- V3AsTe3 (space group P63/m), (10-10) surface, ending in Te over V: r²SCAN work function Φ 5.25 eV
- Ag₂GeSTe₂ (space group Cmc2₁, #36), CB electrons: HSE06 + SOC Seebeck coefficient S at T = 900 K and doping concentration 1e+18 cm⁻³ -283 μV/K, Seebeck coefficient S at T = 900 K and doping concentration 1e+19 cm⁻³ -312 μV/K, Seebeck coefficient S at T = 900 K and doping concentration 1e+20 cm⁻³ -191 μV/K, Seebeck coefficient S at T = 900 K and doping concentration 1e+21 cm⁻³ -92 μV/K
- FeV5O12 (space group P1): r²SCAN+U C45 -2.3 GPa, C46 -3.3 GPa, C56 0.6 GPa
- Ag3(NO3)2(N3) (space group Cmc21), (010) surface, ending in 2 O over Ag, from the bulk band edges: HSE CBM depth below vacuum 3.04 eV
- SbTm₃ (space group P4₂/n, #86): r²SCAN+rVV10 free-carrier plasma energy without interband screening 1.47 eV, minimum unscreened ħω_p over polarizations 1.17 eV, position of the lowest plasmon resonance 14.71 eV, −ε1/ε2 at 633 nm 0.05, solar-weighted absorptance of an optically thick sample 50 %, luminous transmittance of a 10 nm thick film 37 %
- RbVF₄·2H₂O (space group C2/c, #15): r²SCAN+U average second-order on-site IFC of Rb atoms 32 N/m, average second-order on-site IFC of V atoms 412 N/m, average second-order on-site IFC of O atoms 563 N/m, average second-order on-site IFC of H atoms 245 N/m, average second-order on-site IFC of F atoms 109 N/m
- NZn₃Zr₃ (space group Fd3̄m, #227), isolated Ta impurity: r²SCAN (remark: it replaces Zr; with a chemical potential of -0.71 eV for the replaced atom) E_sol relative to the pure solute element 0.16 eV
- B₂CoMnSc (space group I4̄m2, #119): r²SCAN fractional change in magnetic moment per fractional change in volume 1.95, K 181 GPa
- C₁₅H₁₁NO₃S (space group P1̄, #2): r²SCAN+rVV10 shifted to the HSE06 gap long-wavelength index of refraction 1.81, high-frequency dielectric constant 3.28, n at 589 nm 1.87, Δn(λ → ∞) 0.233, optical birefringence at 589 nm 0.259, Abbe number Vd 18
- BeMgP₄Sn₂ (space group I4̄, #82): r²SCAN hull distance 30 meV/atom, E_coh per atom 3.52 eV/atom, density ρ 3.67 g/cm³, ΔEf with SOC -0.326 eV/atom
- europium oxyiodide (EuOI) (space group P4/nmm, #129): r²SCAN+rVV10 mean imaginary part of the interband dielectric function from 800 to 2500 nm 2.8
- SrLa2Ga4 (space group Immm): r²SCAN real permittivity ε′ at 633 nm 3.1, ε″(633 nm) 19
- cubic CdF₂(111) with a hexagonal TaGe₂(0001) overlayer: r²SCAN+rVV10 shortest interatomic distance across the interface 1.99 Å, interface dipole potential step ΔV -0.05 eV
- potassium sulfate (K₂SO₄) (space group Pnma, #62), hole transport: HSE06 + SOC (remark: The holes are so heavy that they may hop rather than move in bands, which the calculation assumes) Seebeck coefficient S at T = 300 K and doping concentration 1e+18 cm⁻³ 739 μV/K, Seebeck coefficient S at T = 300 K and doping concentration 1e+19 cm⁻³ 541 μV/K, Seebeck coefficient S at T = 300 K and doping concentration 1e+20 cm⁻³ 346 μV/K, Seebeck coefficient S at T = 300 K and doping concentration 1e+21 cm⁻³ 172 μV/K
- brannerite-type zinc metavanadate, Ni-on-Zn substitution: HSE ZPL for capture of a valence-band hole (initial charge state -1) 3.07 eV, lattice relaxation energy for hole capture by the -1 charge state 0.89 eV, average vibrational quantum for hole capture by a center of charge -1 84 meV, S (Huang–Rhys, lower bound) for h⁺ capture at q = -1 10.6, classical barrier ΔEb for non-radiative hole capture in the -1 charge state 1.34 eV, vertical emission energy for radiative hole capture by the -1 state 2.18 eV
- Rh₆ScSi₄ (space group P6̄m2, #187): r²SCAN Sc-3d N(EF) per eV per Sc atom 0.44, Rh-4d N(EF) per eV per Rh atom 0.37, Si-3p N(EF) per eV per Si atom 0.14
- HZO (HfZrO₄) (space group Pc, #7), Y-W pair (Y_Hf–W_Hf), modeled as an ordered alloy: PBE0 (+/0) level relative to the valence band maximum 3.63 eV, (0/-) level relative to the valence band maximum 4.05 eV, (-/2-) level relative to the valence band maximum 5.23 eV
- GdO₈RbW₂ (space group C2/c, #15), at 600 kelvin: r²SCAN phonon frequency at 50% of cumulative κ_lat (grain size 100 nm) 60 1/cm, phonon frequency at 90% of cumulative κ_lat (grain size 100 nm) 604 1/cm
- ClIS (space group P1, #1): SevenNet-l3i5+D3(BJ) (machine-learned potential) softest optical mode frequency at q = 0 (negative if unstable) 35.95 1/cm
- BiCa₄NSe (space group Cmcm, #63): r²SCAN+rVV10 main component Vzz of the EFG tensor at Bi -17.0 ×10²¹ V/m², (Vxx − Vyy)/Vzz at the Bi site 0.17, unsigned quadrupole coupling constant (QCC) of Bi 174 MHz, highest ν_NQR(Bi) 28.9 MHz, main component Vzz of the EFG tensor at N 1.70 ×10²¹ V/m², (Vxx − Vyy)/Vzz at the N site 0.00
- amorphous aluminum zirconium silicon oxynitride (Al₀.₇Zr₀.₂₄Si₀.₀₆O₀.₆₆N₀.₆₆): r²SCAN+rVV10 (remark: a learned potential made the glass; this method failed its lab check; its conductivities tend to be low) AF thermal conductivity at 100 K 0.464 W m⁻¹ K⁻¹, AF thermal conductivity at 150 K 0.722 W m⁻¹ K⁻¹, AF thermal conductivity at 200 K 0.921 W m⁻¹ K⁻¹, AF thermal conductivity at 250 K 1.07 W m⁻¹ K⁻¹, AF thermal conductivity at 400 K 1.32 W m⁻¹ K⁻¹, AF thermal conductivity at 500 K 1.40 W m⁻¹ K⁻¹
- CuN₁₆Na₁₅O₁₆Si₁₆ (space group P1, #1): HSE calculated energy band gap 4.94 eV
- Ba₂O₈Sn₃ (space group C2/m, #12): HSE high-frequency dielectric constant 3.38, refractive index 1.84, linear birefringence 0.082, sub-bandgap reflectance 0.087, electronic polarizability αe 22.3 Å³ per formula unit
- stibnite Sb2S3 (space group Pnma), +1% uniaxial strain along [001]: rVV10 softest optical mode frequency at q = 0 (negative if unstable) 19.83 1/cm
- Ag₃AlY₆ (space group P2₁/m, #11): r²SCAN ρ × λ (worst axis) 48.0 ×10⁻¹⁶ Ω m²
- Au₄Ca₃Mg₂ (space group C2/m, #12): r²SCAN plasma frequency 4.24 eV, rms Fermi velocity ⟨v_F²⟩^(1/2) 5.73 ×10⁵ m/s, interconnect figure of merit ρλ 17.4 ×10⁻¹⁶ Ω m², minimum plasma frequency 3.65 eV, maximum plasma frequency 4.91 eV, ρλ product along the best axis 13.9 ×10⁻¹⁶ Ω m²
- Au₃Te₄Ti (space group P4̄3m, #215): r²SCAN+rVV10 E_f -0.29 eV/atom
- PdSeO3 (space group P21/m), interstitial O, in equilibrium with the phases into which the crystal would decompose: r²SCAN+rVV10 with HSE06 band edges (remark: further charges may be stable) defect formation energy E^f for a mid-gap Fermi level 2.25 eV
- AuCu₂In (space group P4/mmm, #123): r²SCAN density ρ 11.84 g/cm³, average distance from each atom to its closest neighbor 2.754 Å, cell parameter a 4.076 Å, cell parameter along the c axis 3.704 Å, average of the 12 shortest interatomic distances from the Cu site 2.797 Å
- Ca₂F₆Pd (space group Cmce, #64): r²SCAN centre of the most intense infrared absorption band 332 1/cm, maximum IR mode intensity 571 km/mol, total integrated IR intensity 2318 km/mol, highest polar longitudinal optical phonon frequency 576 1/cm
- CsF₄ (space group P2₁/c, #14): r²SCAN main component Vzz of the EFG tensor at Cs 6.59 ×10²¹ V/m², (Vxx − Vyy)/Vzz at the Cs site 0.11, unsigned quadrupole coupling constant (QCC) of Cs 0.546 MHz, highest ν_NQR(Cs) 0.117 MHz
- Pb₅SrTe₆ (space group C2/m, #12): r²SCAN mh* (harmonic average over directions) 0.224 m_0